{"compound": "Co2Cu2Ni", "space_group": "P-1", "system": "P-1 configuration, 61% heteroatomic pairs", "method": "optPBE-vdW", "calculated VBM–CBM gap [eV]": 0.00}
{"compound": "Ag3Sc3ZrTe8", "space_group": "R-3m", "method": "r2SCAN+rVV10", "zz component of the Zr electric-field-gradient tensor in its principal axis system [×10²¹ V/m²]": -1.69, "η of the EFG at Zr": 0.00, "Zr NQCC (absolute value) [MHz]": 7.19, "maximum zirconium nuclear quadrupole resonance (NQR) frequency [MHz]": 2.16}
{"compound": "(10-10) HfIrIn surface", "space_group": "P-62m", "system": "slab thickness = 15.5 Å", "method": "HSE06", "calculated VBM–CBM gap [eV]": 0.00}
{"compound": "Ba2ZnGe3", "space_group": "P63/mmc", "method": "r²SCAN", "intensity reflection coefficient at 450 nm [%]": 44, "intensity reflection coefficient at 550 nm [%]": 42, "intensity reflection coefficient at 633 nm [%]": 47, "intensity reflection coefficient at 650 nm [%]": 48}